ScAgV2O7 (C2) was studied in DD-r2SCANH, where its calculated smallest direct gap equals 4.248 eV. Sr4IrZn (C2/c) was studied in r²SCAN, where its resistivity times mean free path along worst axis equals 52.6 ×10⁻¹⁶ Ω m².